{"compound": "Ti6PtTe2", "space_group": "P-62m", "method": "DFT (r2SCAN)", "EFG asymmetry (Te)": 0.00}
{"compound": "amorphous Si87Mg13 oxide", "method": "r2SCAN+rVV10", "remark": "a learned potential made the glass; the cells have voids", "mean Born effective charge (BEC) on magnesium atoms [e]": 1.97, "mean Born effective charge (BEC) on oxygen atoms [e]": -1.60, "mean Born effective charge (BEC) on silicon atoms [e]": 3.15}
{"compound": "TaSi2", "space_group": "Cmcm", "method": "hybrid DFT (HSE06)", "DOS within ~0.2 eV of E_F [states/eV per atom]": 0.319}
{"compound": "LaNbS4", "space_group": "C2/c", "method": "PET-MAD-S 1.6 (machine-learned potential)", "volume per atom [Å^3/atom]": 24}
{"compound": "Ca2PbS3", "space_group": "P-3m1", "method": "DFT (PBEsol)", "ε_s": 21}
{"compound": "Ti7TaN8", "space_group": "Fm-3m", "method": "DFT (r2SCAN)", "dimensionless electron–phonon coupling (EPC) strength λ": 0.94, "percentage of the electron-phonon coupling constant λ from the three lowest branches [%]": 11, "superconducting transition temperature [K]": 17, "superconducting Tc from anisotropic theory [K]": 17, "critical temperature T_c estimated with McMillan's equation [K]": 18, "Tc (Allen-Dynes) [K]": 18}
{"compound": "corundum (Al2O3)", "system": "Ge atom occupying an Al lattice site", "method": "r2SCAN with HSE06 band edges", "transition level (+/-) above E_v [eV]": 5.65, "transition level (+/-) below E_c [eV]": 2.45, "double acceptor level (-/2-) above E_v [eV]": 7.94, "double acceptor level (-/2-) below E_c [eV]": 0.16, "triple acceptor level (2-/3-) above E_v [eV]": 8.01, "triple acceptor level (2-/3-) below E_c [eV]": 0.09}
{"compound": "NbMo2O6", "space_group": "P4_2/mnm", "method": "DFT (r2SCAN)", "maximum on-site magnetic moment [μ_B]": 0.95, "magnetic polarization J [T]": 0.00}
{"compound": "ordered VS0.5Se1.5", "space_group": "Pmm2", "method": "rVV10", "volume per atom [Å^3/atom]": 20}
{"compound": "CaYPt2In4", "space_group": "Amm2", "method": "DFT (r2SCAN)", "average Bader volume of Ca [Å^3]": 14.0, "average Bader volume of Y [Å^3]": 17.0, "average Bader volume of Pt [Å^3]": 27.4, "average Bader volume of In [Å^3]": 23.2}
{"compound": "NaAg3TiS4", "space_group": "P-43m", "method": "r2SCAN + spin-orbit coupling", "r²SCAN energy gap with spin-orbit interaction [eV]": 1.73}
{"compound": "Cs2Ac2ZrSe6", "space_group": "C2/m", "system": "F atom occupying a Se lattice site, 8j site at (0.21, 0.15, 0.69)", "method": "r2SCAN+rVV10 with HSE06 band edges", "remark": "further charges may be stable", "PL FWHM (300 K, hole capture, initial charge 0) [eV]": 0.38}
{"compound": "La3Rh2PdSn3", "space_group": "P-62m", "method": "DFT (r2SCAN)", "main component V_zz of the EFG tensor at La [×10²¹ V/m²]": -8.68, "EFG asymmetry (La)": 0.70, "La NQCC (absolute value) [MHz]": 43.2, "highest La NQR frequency [MHz]": 8.77, "main component V_zz of the EFG tensor at Rh [×10²¹ V/m²]": 17.2, "EFG asymmetry (Rh)": 0.00}
{"compound": "BiMgF5", "space_group": "Immm", "method": "DFT (r2SCAN)", "occupation n_6s per Bi atom": 1.9, "centre of gravity of the occupied Bi 6s states with respect to the top of the valence band [eV]": -7.13, "occupation n_6p per Bi atom": 0.9, "centre of gravity of the occupied Bi 6p states with respect to the top of the valence band [eV]": -4.01, "occupation n_2p per F atom": 5.7, "centre of gravity of the occupied F 2p states with respect to the top of the valence band [eV]": -2.37}
{"compound": "Cs2Li2TiSe4", "space_group": "C222", "method": "r2SCAN + spin-orbit coupling", "VB spin splitting [meV]": 0.00, "valence-band linear Rashba/Dresselhaus spin-splitting coefficient [eV Å]": 0.06, "CB spin splitting [meV]": 0.00}
{"compound": "CuSc0.733Ga0.267O2", "space_group": "R-3m", "system": "substitutionally disordered alloy", "method": "DFT (r2SCAN)", "mean Sc–O NN distance [Å]": 2.11, "mean Ga–O NN distance [Å]": 2.01}